Computed values

Q: What does r²SCAN give for mercury zinc sulfide (HgZn2S3) (Fdd2)?
A: The ε(0) is 11.7.

Q: What does r2SCAN and HSE06 give for strontium manganese nitride (Sr6MnN5) (P63/mcm)?
A: The ε(0) is 14.8.

Task: estimate the r²SCAN result for Rb2KTcO4 (I-4) (at 5 GPa).
Answer: ε(0) 6.8

Task: estimate the r²SCAN result for indium gallium phosphide (InGa3P4) (P3m1) (-3.6% biaxial strain parallel to (10-10), zero out-of-plane strain) (remark: doubtful).
Answer: ε(0) 10.8

Task: estimate the r2SCAN+D3(BJ)-ATM result for CaMg2CdO4 (Cmmm).
Answer: ε(0) 32.1

Q: What does r²SCAN give for Ga2Al2PAs3 (Fmm2) (-0.75% biaxial strain in the (001) plane)?
A: The ε(0) is 11.3.

Q: What does r²SCAN give for filled skutterudite ThRu4P12?
A: The ε(0) is 37.4.

Task: estimate the GGA-PBEsol result for RbIF2 (C2/m).
Answer: ε(0) 5.6